With r²SCAN, we obtain for Ta2Ir5Si (Pmm2) a total spin moment of 0.00 μB/formula unit.

With GGA-PBEsol, we obtain for Fe4Co3Ni (I4/mmm) (remark: another spin order may be lower) a total spin moment of 16.72 μB/formula unit.

Calculations on Na3Sn4S8 (C2/m) with r2SCAN+rVV10 yield a total spin moment of 0.00 μB/formula unit.

With r²SCAN, we obtain for KPt4B4 (I4/m) a total spin moment of 0.00 μB/formula unit.

Calculations on MnCoGe2 (P2_1) with r²SCAN yield a total spin moment of 0.00 μB/formula unit.

With GGA-PBE, we obtain for Pt2NiCu3 (P-3m1) (remark: another spin order may be lower) a total spin moment of 0.84 μB/formula unit.

With GGA-PBE, we obtain for BaSb2 (Cmcm) a total spin moment of 0.00 μB/formula unit.

With r²SCAN, we obtain for Ca3HgZn2Al10Te20 (P1) a total spin moment of 0.00 μB/formula unit.

With DD-RSH-CAM, we obtain for cubic cesium manganese chloride a total spin moment of 0.00 μB/formula unit.

Calculations on L10 iron platinum (P4/mmm) with r2SCAN+D4 yield a total spin moment of 3.55 μB/formula unit.

With r²SCAN, we obtain for LaErAl4 (P6/mmm) (remark: 4f moments left out) a total spin moment of 0.00 μB/formula unit.

With r2SCAN+rVV10, we obtain for Cd4TeSe3 (P-4m2) a total spin moment of 0.00 μB/formula unit.

Calculations on Cs2HgMnCl6 (R-3m) with r²SCAN yield a total spin moment of 0.00 μB/formula unit.

With r²SCAN, we obtain for La3GaO6 (Cmc21) a total spin moment of 0.00 μB/formula unit.

With vdW-DF-C09, we obtain for Pb2MnCuO4 (P4/mmm) a total spin moment of 0.00 μB/formula unit.

With r²SCAN, we obtain for La2WMoN6 (R3) a total spin moment of 0.00 μB/formula unit.